Calculated properties

Task: estimate the r2SCAN+rVV10 with HSE06 band edges result for monoclinic ZnV2O6(201) on top of orthorhombic SiS2(100).
Answer: valence band offset Ev(film) − Ev(substrate) -1.82 eV and conduction band offset Ec(film) − Ec(substrate) -2.11 eV

Q: What does PBEsol give for Na2RbRhCl6 (space group R3) (remark: doubtful)?
A: The CBM effective mass is 3.03 m_e.

Q: What does r2SCAN give for rhombohedral Ni4Cu3 (space group R-3m, no. 166)?
A: The mean energy for a set of vacant lattice sites is 1.36 eV.

Q: What does PBEsol give for ZnAl2Se4 (space group I-42m)?
A: The lowest optical phonon frequency at Γ (imaginary shown as negative) is 84.85 cm-1.

Task: estimate the r2SCAN+rVV10 shifted to the HSE06 gap result for monoclinic RbBiAuCl6 (space group C2, no. 5).
Answer: calculated energy difference ΔE (absorption onset minus band gap) 0.09 eV, photon energy at which the direct absorption coefficient reaches 10 μm⁻¹ 4.38 eV, 589 nm absorption coefficient due to k-conserving transitions 0.00 per μm and ideal PCE at 0.5 μm absorber thickness (direct transitions only) 6.0 %

Q: What does LDA give for the (311) facet of cubic Sc6WN8 (space group Fm-3m, no. 225)?
A: The γ_surf is 2.25 J/m2.

Q: What does r2SCAN give for the (11-2) facet of monoclinic KBe2B3O7 (space group C2/c, no. 15) (KBeO-terminated, with Be beneath)?
A: The γ_surf is 0.61 J/m2.

Task: estimate the r2SCAN result for the (101) facet of tetragonal LiPN2 (space group I-42d, no. 122) (terminated by half a plane of N, with Li beneath).
Answer: Δz of surface N (positive away from the slab center) 0.10 angstrom